DFT results

[DFT-r2SCAN] Ga2Sr8Ge [C2/m, monoclinic] (remark: metallic, and in good metals electrons carry most of the heat): B/G ratio = 1.61, longitudinal sound velocity = 3.16 km/s, transverse sound velocity = 1.84 km/s, average sound speed v_avg = 2.04 km/s, Debye temperature = 181 K, κ_L,min = 0.34 W/(m·K)
[DFT-r2SCAN] Ga4Zn3CuCa2 [P-4m2, tetragonal] (remark: metallic, and in good metals electrons carry most of the heat): B/G ratio = 2.22, longitudinal sound velocity = 4.40 km/s, transverse sound velocity = 2.33 km/s, average sound speed v_avg = 2.61 km/s, Debye temperature = 294 K, κ_L,min = 0.72 W/(m·K)
[r²SCAN+U] TiSb3P6O24 [R3, rhombohedral]: B/G ratio = 1.30, longitudinal sound velocity = 5.58 km/s, transverse sound velocity = 3.44 km/s, average sound speed v_avg = 3.80 km/s, Debye temperature = 475 K, κ_L,min = 1.2 W/(m·K)
[DFT-r2SCAN] Rh2B [Pnnm] (remark: metallic, and in good metals electrons carry most of the heat): B/G ratio = 3.71, longitudinal sound velocity = 5.86 km/s, transverse sound velocity = 2.61 km/s, average sound speed v_avg = 2.94 km/s, Debye temperature = 383 K, κ_L,min = 1.2 W/(m·K)
[r²SCAN+U+rVV10] FeTl3Cl5 [I422, tetragonal]: B/G ratio = 2.34, longitudinal sound velocity = 2.56 km/s, transverse sound velocity = 1.34 km/s, average sound speed v_avg = 1.49 km/s, Debye temperature = 147 K, κ_L,min = 0.32 W/(m·K)
[DFT-r2SCAN] La4PN2 [Cmcm] (remark: metallic, and in good metals electrons carry most of the heat): B/G ratio = 1.97, longitudinal sound velocity = 4.52 km/s, transverse sound velocity = 2.49 km/s, average sound speed v_avg = 2.77 km/s, Debye temperature = 292 K, κ_L,min = 0.66 W/(m·K)
[DFT-r2SCAN] PtNi2Fe6 [C2/m, monoclinic] (remark: metallic, and in good metals electrons carry most of the heat): B/G ratio = 3.47, longitudinal sound velocity = 5.17 km/s, transverse sound velocity = 2.36 km/s, average sound speed v_avg = 2.66 km/s, Debye temperature = 345 K, κ_L,min = 1.0 W/(m·K)
[r²SCAN+rVV10] AlTlTe2 [I4/mcm, tetragonal]: B/G ratio = 1.69, longitudinal sound velocity = 2.82 km/s, transverse sound velocity = 1.62 km/s, average sound speed v_avg = 1.80 km/s, Debye temperature = 171 K, κ_L,min = 0.34 W/(m·K)
[DFT-r2SCAN] 2H-NbLiS2: B/G ratio = 1.41, longitudinal sound velocity = 6.27 km/s, transverse sound velocity = 3.79 km/s, average sound speed v_avg = 4.19 km/s, Debye temperature = 496 K, κ_L,min = 1.2 W/(m·K)
[r²SCAN+rVV10] Ge2SbSe3 [P2_1/m, monoclinic] (remark: metallic, and in good metals electrons carry most of the heat): B/G ratio = 1.79, longitudinal sound velocity = 2.87 km/s, transverse sound velocity = 1.62 km/s, average sound speed v_avg = 1.81 km/s, Debye temperature = 182 K, κ_L,min = 0.39 W/(m·K)
[DFT-r2SCAN] Fe4HfY [F-43m, cubic] (remark: metallic, and in good metals electrons carry most of the heat): B/G ratio = 1.73, longitudinal sound velocity = 5.01 km/s, transverse sound velocity = 2.86 km/s, average sound speed v_avg = 3.18 km/s, Debye temperature = 380 K, κ_L,min = 0.96 W/(m·K)
[DFT-r2SCAN] InPd5Ca2 [I4/mmm, tetragonal] (remark: metallic, and in good metals electrons carry most of the heat): B/G ratio = 2.31, longitudinal sound velocity = 4.39 km/s, transverse sound velocity = 2.30 km/s, average sound speed v_avg = 2.57 km/s, Debye temperature = 294 K, κ_L,min = 0.73 W/(m·K)
[r²SCAN+rVV10] ZrKTe2 [R3m, rhombohedral] (remark: metallic, and in good metals electrons carry most of the heat): B/G ratio = 1.68, longitudinal sound velocity = 3.53 km/s, transverse sound velocity = 2.04 km/s, average sound speed v_avg = 2.26 km/s, Debye temperature = 214 K, κ_L,min = 0.43 W/(m·K)
[DFT-r2SCAN] NbCu2NdSr2O8 [I4/mcm, tetragonal]: B/G ratio = 1.82, longitudinal sound velocity = 6.30 km/s, transverse sound velocity = 3.55 km/s, average sound speed v_avg = 3.95 km/s, Debye temperature = 505 K, κ_L,min = 1.4 W/(m·K)
[r²SCAN+rVV10] PtCu2F6 [C2/c, monoclinic]: B/G ratio = 3.22, longitudinal sound velocity = 3.69 km/s, transverse sound velocity = 1.73 km/s, average sound speed v_avg = 1.95 km/s, Debye temperature = 251 K, κ_L,min = 0.74 W/(m·K)
[DFT-r2SCAN] antiperovskite AlCe3C (remark: metallic, and in good metals electrons carry most of the heat): B/G ratio = 1.30, longitudinal sound velocity = 4.41 km/s, transverse sound velocity = 2.71 km/s, average sound speed v_avg = 3.00 km/s, Debye temperature = 306 K, κ_L,min = 0.64 W/(m·K)
[DFT-r2SCAN] Ga6Pd4Ca [P-6m2, hexagonal] (remark: metallic, and in good metals electrons carry most of the heat): B/G ratio = 4.04, longitudinal sound velocity = 4.34 km/s, transverse sound velocity = 1.87 km/s, average sound speed v_avg = 2.11 km/s, Debye temperature = 245 K, κ_L,min = 0.68 W/(m·K)
[r²SCAN+U] CoTeO4 [P21/c]: B/G ratio = 1.79, longitudinal sound velocity = 6.71 km/s, transverse sound velocity = 3.80 km/s, average sound speed v_avg = 4.23 km/s, Debye temperature = 562 K, κ_L,min = 1.6 W/(m·K)
[DFT-r2SCAN] RhLi3H4 [Cmcm, orthorhombic]: B/G ratio = 1.58, longitudinal sound velocity = 5.15 km/s, transverse sound velocity = 3.01 km/s, average sound speed v_avg = 3.34 km/s, Debye temperature = 475 K, κ_L,min = 1.4 W/(m·K)
[DFT-r2SCAN] Pd3Te2Se6 [R-3, rhombohedral] (remark: metallic, and in good metals electrons carry most of the heat): B/G ratio = 3.40, longitudinal sound velocity = 3.48 km/s, transverse sound velocity = 1.60 km/s, average sound speed v_avg = 1.80 km/s, Debye temperature = 188 K, κ_L,min = 0.45 W/(m·K)
[DFT-r2SCAN] La3Ru2Ag [P4/mmm] (remark: metallic, and in good metals electrons carry most of the heat): B/G ratio = 4.20, longitudinal sound velocity = 3.38 km/s, transverse sound velocity = 1.44 km/s, average sound speed v_avg = 1.62 km/s, Debye temperature = 167 K, κ_L,min = 0.42 W/(m·K)
[DFT-r2SCAN] Ru5Ti4Zr [P4/mmm, tetragonal] (remark: metallic, and in good metals electrons carry most of the heat): B/G ratio = 2.06, longitudinal sound velocity = 6.44 km/s, transverse sound velocity = 3.50 km/s, average sound speed v_avg = 3.90 km/s, Debye temperature = 471 K, κ_L,min = 1.2 W/(m·K)
[r²SCAN+rVV10] C8H10CdK2N2 [C2/c, monoclinic]: B/G ratio = 2.02, longitudinal sound velocity = 3.21 km/s, transverse sound velocity = 1.75 km/s, average sound speed v_avg = 1.96 km/s, Debye temperature = 245 K, κ_L,min = 0.66 W/(m·K)
[r²SCAN+rVV10] C4H20MnN4Te2 [C2/c, monoclinic]: B/G ratio = 2.63, longitudinal sound velocity = 2.95 km/s, transverse sound velocity = 1.48 km/s, average sound speed v_avg = 1.66 km/s, Debye temperature = 231 K, κ_L,min = 0.72 W/(m·K)
[r²SCAN+U] orthorhombic V2Mn3O8: B/G ratio = 2.24, longitudinal sound velocity = 6.52 km/s, transverse sound velocity = 3.45 km/s, average sound speed v_avg = 3.86 km/s, Debye temperature = 503 K, κ_L,min = 1.4 W/(m·K)
[DFT-r2SCAN] SrCaSn2 [Pmc21] (remark: metallic, and in good metals electrons carry most of the heat): B/G ratio = 1.56, longitudinal sound velocity = 3.89 km/s, transverse sound velocity = 2.29 km/s, average sound speed v_avg = 2.53 km/s, Debye temperature = 236 K, κ_L,min = 0.46 W/(m·K)
[r²SCAN+rVV10] Ca2SrBaS4 [Imma, orthorhombic]: B/G ratio = 1.58, longitudinal sound velocity = 5.48 km/s, transverse sound velocity = 3.21 km/s, average sound speed v_avg = 3.56 km/s, Debye temperature = 357 K, κ_L,min = 0.75 W/(m·K)
[r²SCAN+U] TiAlO3 [P1, triclinic]: B/G ratio = 2.04, longitudinal sound velocity = 9.40 km/s, transverse sound velocity = 5.12 km/s, average sound speed v_avg = 5.71 km/s, Debye temperature = 799 K, κ_L,min = 2.4 W/(m·K)
[DFT-r2SCAN] Sr2BaSi3O9 [P-1, triclinic]: B/G ratio = 1.95, longitudinal sound velocity = 5.52 km/s, transverse sound velocity = 3.05 km/s, average sound speed v_avg = 3.40 km/s, Debye temperature = 415 K, κ_L,min = 1.1 W/(m·K)
[r²SCAN+rVV10] AlMnLa3Se7 [P6_3, hexagonal]: B/G ratio = 2.10, longitudinal sound velocity = 3.95 km/s, transverse sound velocity = 2.13 km/s, average sound speed v_avg = 2.38 km/s, Debye temperature = 240 K, κ_L,min = 0.53 W/(m·K)
[r²SCAN+rVV10] Sn3MgTe4 [P4/mmm, tetragonal] (remark: metallic, and in good metals electrons carry most of the heat): B/G ratio = 1.58, longitudinal sound velocity = 3.79 km/s, transverse sound velocity = 2.22 km/s, average sound speed v_avg = 2.46 km/s, Debye temperature = 235 K, κ_L,min = 0.47 W/(m·K)
[r²SCAN+rVV10] GaBa2SbAs [P2_1/m, monoclinic] (remark: metallic, and in good metals electrons carry most of the heat): B/G ratio = 2.07, longitudinal sound velocity = 2.99 km/s, transverse sound velocity = 1.62 km/s, average sound speed v_avg = 1.81 km/s, Debye temperature = 165 K, κ_L,min = 0.33 W/(m·K)